Calculated properties

Task: estimate the r2SCAN shifted to the HSE06 gap + SOC result for MgPb4Se5 [R-3m].
Answer: theoretical E_onset − Eg 0.43 eV, photon energy at which the direct absorption coefficient reaches 10 μm⁻¹ 1.45 eV, coefficient of direct absorption for 589 nm light 36 per μm and ideal solar conversion efficiency of a 0.5 micron thick PV cell without phonon-assisted absorption 2.2 %

Q: What does r2SCAN+rVV10 shifted to the HSE06 gap give for SnBa2Rb4P4 [Cc]?
A: The theoretical E_onset − Eg is 0.19 eV, the photon energy at which the direct absorption coefficient reaches 10 μm⁻¹ is 2.42 eV, the coefficient of direct absorption for 589 nm light is 7.8 per μm and the ideal solar conversion efficiency of a 0.5 micron thick PV cell without phonon-assisted absorption is 26.6 %.

Q: What does r2SCAN+rVV10 shifted to the HSE06 gap give for MoO2Cl2 [Pmm2]?
A: The theoretical E_onset − Eg is 0.02 eV, the photon energy at which the direct absorption coefficient reaches 10 μm⁻¹ is 2.39 eV, the coefficient of direct absorption for 589 nm light is 0.00 per μm and the ideal solar conversion efficiency of a 0.5 micron thick PV cell without phonon-assisted absorption is 15.0 %.

Task: estimate the r2SCAN+rVV10 shifted to the HSE06 gap result for ZrK2I6 [R-3].
Answer: theoretical E_onset − Eg 0.07 eV, photon energy at which the direct absorption coefficient reaches 10 μm⁻¹ 2.90 eV, coefficient of direct absorption for 589 nm light 0.00 per μm and ideal solar conversion efficiency of a 0.5 micron thick PV cell without phonon-assisted absorption 7.6 %

Q: What does r2SCAN+rVV10 shifted to the HSE06 gap give for YNdBr5 [P2_1/m] (remark: 4f levels left out)?
A: The theoretical E_onset − Eg is 0.19 eV, the photon energy at which the direct absorption coefficient reaches 10 μm⁻¹ is 1.72 eV, the coefficient of direct absorption for 589 nm light is 6.0 per μm and the ideal solar conversion efficiency of a 0.5 micron thick PV cell without phonon-assisted absorption is 24.1 %.

Task: estimate the r2SCAN shifted to the HSE06 gap result for TaCu2LaRa2O8 [P4/mmm].
Answer: theoretical E_onset − Eg 0.52 eV, photon energy at which the direct absorption coefficient reaches 10 μm⁻¹ 3.28 eV, coefficient of direct absorption for 589 nm light 0.00 per μm and ideal solar conversion efficiency of a 0.5 micron thick PV cell without phonon-assisted absorption 3.2 %

Task: estimate the r2SCAN+rVV10 shifted to the HSE06 gap result for CuNa2Br4 [C2/m].
Answer: theoretical E_onset − Eg 0.18 eV, photon energy at which the direct absorption coefficient reaches 10 μm⁻¹ 2.47 eV, coefficient of direct absorption for 589 nm light 0.00 per μm and ideal solar conversion efficiency of a 0.5 micron thick PV cell without phonon-assisted absorption 11.8 %

Task: estimate the r2SCAN shifted to the HSE06 gap result for Rh2Sr3O6 [R-3c].
Answer: theoretical E_onset − Eg 0.16 eV, photon energy at which the direct absorption coefficient reaches 10 μm⁻¹ 3.07 eV, coefficient of direct absorption for 589 nm light 0.00 per μm and ideal solar conversion efficiency of a 0.5 micron thick PV cell without phonon-assisted absorption 8.8 %